{"compound": "ordered Mg0.2Zn0.8Sc", "space_group": "#123", "method": "DFT-r2SCAN", "DOS within ~0.2 eV of E_F [states/eV per atom]": 0.835}
{"compound": "Sc4Ti3O12", "space_group": "R-3", "method": "DFT-r2SCAN", "density [g/cc]": 4.23, "atomisation energy per atom [eV atom⁻¹]": 6.92}
{"compound": "ZrCoBi", "space_group": "F-43m", "system": "temperature: 900, bands: hse06, carriers: holes, doping: 19", "method": "perturbation theory (r²SCAN)", "high-frequency dielectric constant ε_∞ used in the AMSET calculation": 18.6}
{"compound": "C13H10N4O4", "space_group": "#2", "method": "DFT-HSE06", "calculated smallest direct band-gap energy E_g,dir [eV]": 2.75, "calculated band gap in the presence of spin-orbit coupling [eV]": 2.72}